At the PBE level, AlGdO3 (R-3c) (remark: other calculations of this phase find no net moment) shows a total spin moment of 7.0 μB/formula unit. According to r²SCAN, Co3FeGe (R-3m) has a magnetic moment of 7.27 μB/formula unit.